According to PET-OMAD-S (machine-learned potential), tetragonal N1 Si2 Y4 [I4/mmm] has a minimum optical phonon frequency ω_min at the Γ point (imaginary modes negative) of 106.7 cm-1.